DFT results

Compound  Space group  Functional  Result
BaFe$_{2}$(PO$_{4}$)$_{2}$  P1  r2SCAN+U  average Bader volume of Ba 24.4 Å³; average Bader volume of Fe 9.0 Å³; average Bader volume of P 2.8 Å³; average Bader volume of O 14.2 Å³
thallium mercury gold chloride (Tl$_{2}$HgAuCl$_{6}$)  C2/m  r2SCAN+rVV10  average Bader volume of Tl 31.4 Å³; average Bader volume of Hg 22.7 Å³; average Bader volume of Au 20.4 Å³; average Bader volume of Cl 28.7 Å³
C$_{21}$H$_{14}$F$_{2}$O$_{2}$  P-1  r2SCAN+rVV10  average Bader volume of C 10.5 Å³; average Bader volume of H 6.4 Å³; average Bader volume of O 16.0 Å³; average Bader volume of F 15.9 Å³
KMgP3O9  R3  r²SCAN  average Bader volume of K 20.2 Å³; average Bader volume of Mg 4.6 Å³; average Bader volume of P 3.0 Å³; average Bader volume of O 17.0 Å³
SrCo(SeO4)2  R-3  r2SCAN+U  average Bader volume of Sr 17.6 Å³; average Bader volume of Co 9.1 Å³; average Bader volume of Se 8.1 Å³; average Bader volume of O 13.9 Å³
yttrium copper gold antimonide (Y$_{4}$Cu$_{2}$AuSb$_{8}$)  I-42m  r²SCAN  average Bader volume of Y 16.4 Å³; average Bader volume of Cu 15.6 Å³; average Bader volume of Au 22.7 Å³; average Bader volume of Sb 31.0 Å³
Ba$_{2}$CaV$_{2}$Si$_{4}$O$_{14}$  P1  r2SCAN+U  average Bader volume of Ba 24.7 Å³; average Bader volume of Ca 12.2 Å³; average Bader volume of V 9.0 Å³; average Bader volume of Si 2.8 Å³; average Bader volume of O 16.1 Å³
Rb$_{2}$Ti$_{4}$O$_{9}$ (rubidium tetratitanate)  C2/m  r²SCAN  average Bader volume of Rb 24.6 Å³; average Bader volume of Ti 7.1 Å³; average Bader volume of O 14.5 Å³
Li$_{5}$Cu(PO$_{4}$)(P$_{2}$O$_{7}$)  P-1  r2SCAN+U  average Bader volume of Li 3.3 Å³; average Bader volume of Cu 11.6 Å³; average Bader volume of P 2.8 Å³; average Bader volume of O 16.7 Å³
Sm-Pd-Tl compound SmPdTl  P-62m  r²SCAN  average Bader volume of Sm 19.2 Å³; average Bader volume of Pd 23.4 Å³; average Bader volume of Tl 26.0 Å³
Y$_{3}$As$_{2}$P  Fddd  r²SCAN  average Bader volume of Y 15.4 Å³; average Bader volume of As 33.3 Å³; average Bader volume of P 31.8 Å³
Y$_{3}$IrPtAl$_{2}$Sn$_{2}$  Amm2  r²SCAN  average Bader volume of Y 15.9 Å³; average Bader volume of Ir 32.8 Å³; average Bader volume of Pt 26.9 Å³; average Bader volume of Al 10.5 Å³; average Bader volume of Sn 33.1 Å³
V2I3Br  C2/m  r2SCAN+U+rVV10  average Bader volume of V 13.0 Å³; average Bader volume of I 41.8 Å³; average Bader volume of Br 35.4 Å³
Cr4AlSi  P4/mmm  r²SCAN  average Bader volume of Cr 12.5 Å³; average Bader volume of Al 11.2 Å³; average Bader volume of Si 14.2 Å³
WPt6Cu  P4/mmm  r²SCAN  average Bader volume of W 12.2 Å³; average Bader volume of Pt 16.0 Å³; average Bader volume of Cu 10.4 Å³
NiMn$_{2}$O$_{4}$ (nickel manganite)  Fdd2  r2SCAN+U  average Bader volume of Ni 10.9 Å³; average Bader volume of Mn 7.9 Å³; average Bader volume of O 12.1 Å³
Mo-Pd-Cu compound MoPd$_{3}$Cu$_{2}$  P4/mmm  r²SCAN  average Bader volume of Mo 13.8 Å³; average Bader volume of Pd 15.6 Å³; average Bader volume of Cu 11.2 Å³
Y-Zn-Al compound Y$_{2}$Zn$_{2}$Al  Cmmm  r²SCAN  average Bader volume of Y 17.1 Å³; average Bader volume of Zn 22.2 Å³; average Bader volume of Al 28.0 Å³
AgICl$_{5}$  P-1  r2SCAN+rVV10  average Bader volume of Ag 17.1 Å³; average Bader volume of I 26.2 Å³; average Bader volume of Cl 30.1 Å³
bismuth titanium tantalum oxide (BiTi$_{2}$TaO$_{8}$)  C2/m  r²SCAN  average Bader volume of Bi 17.1 Å³; average Bader volume of Ti 7.7 Å³; average Bader volume of Ta 9.0 Å³; average Bader volume of O 14.0 Å³
HoCrO$_{4}$ (holmium chromate)  I4$_{1}$/a  r2SCAN+U  average Bader volume of Ho 12.4 Å³; average Bader volume of Cr 7.1 Å³; average Bader volume of O 12.4 Å³
Co-Ni-Pd compound Co$_{5}$Ni$_{6}$Pd  Cmmm  r²SCAN  average Bader volume of Co 10.5 Å³; average Bader volume of Ni 10.9 Å³; average Bader volume of Pd 14.7 Å³
titanium palladium arsenide (Ti$_{3}$Pd$_{4}$As$_{4}$)  I-42m  r²SCAN  average Bader volume of Ti 10.6 Å³; average Bader volume of Pd 20.2 Å³; average Bader volume of As 22.8 Å³
Ag2Ga2Sn  C2/m  r²SCAN  average Bader volume of Ag 19.9 Å³; average Bader volume of Ga 17.2 Å³; average Bader volume of Sn 23.3 Å³
RbCu2MnCl8  P-1  r2SCAN+U+rVV10  average Bader volume of Rb 28.2 Å³; average Bader volume of Cu 11.2 Å³; average Bader volume of Mn 9.4 Å³; average Bader volume of Cl 28.5 Å³
copper vanadium oxide (CuV$_{4}$O$_{11}$)  Cm  r²SCAN  average Bader volume of Cu 9.3 Å³; average Bader volume of V 6.6 Å³; average Bader volume of O 13.5 Å³
C19H21NO3  P1  r2SCAN+rVV10  average Bader volume of C 9.6 Å³; average Bader volume of H 6.1 Å³; average Bader volume of O 15.9 Å³; average Bader volume of N 10.8 Å³
EuCu(CO$_{3}$)$_{2}$  C2/c  r2SCAN+U  average Bader volume of Eu 15.7 Å³; average Bader volume of Cu 12.8 Å³; average Bader volume of C 3.0 Å³; average Bader volume of O 13.0 Å³
CaPdGa4  Cmcm  r²SCAN  average Bader volume of Ca 13.5 Å³; average Bader volume of Pd 20.8 Å³; average Bader volume of Ga 19.0 Å³
Sc$_{2}$SbTe  R-3m  r2SCAN+rVV10  average Bader volume of Sc 12.3 Å³; average Bader volume of Sb 37.9 Å³; average Bader volume of Te 38.3 Å³
PtCu6Au3  P21/m  r²SCAN  average Bader volume of Pt 17.3 Å³; average Bader volume of Cu 11.0 Å³; average Bader volume of Au 18.0 Å³
La2YFeBi  P4/mmm  r2SCAN+rVV10  average Bader volume of La 25.4 Å³; average Bader volume of Y 18.7 Å³; average Bader volume of Fe 20.5 Å³; average Bader volume of Bi 48.3 Å³